## SrCa2SnSe4 (space group P2/m)
r2SCAN+rVV10 shifted to the HSE06 gap results
refractive index at 589 nm (at 11° from a): 2.83
refractive index at 589 nm (along b): 2.88
refractive index at 589 nm (at 30° from c): 2.90

## Au2PtF6 (space group P21/c)
r2SCAN+rVV10 shifted to the HSE06 gap results
refractive index at 589 nm (at 32° from c): 2.00
refractive index at 589 nm (along b): 3.18
refractive index at 589 nm (at 40° from a): 3.24

## NiSr4O6 (space group R-3c)
r2SCAN+U shifted to the HSE06 gap results
refractive index at 589 nm (across c): 2.32
refractive index at 589 nm (along c): 2.35

## C14H14N2NiO5S2 (space group P-1)
r2SCAN+rVV10 shifted to the HSE06 gap results
refractive index at 589 nm (at 59° from a): 1.69
refractive index at 589 nm (at 35° from a): 1.79
refractive index at 589 nm (at 27° from b): 1.99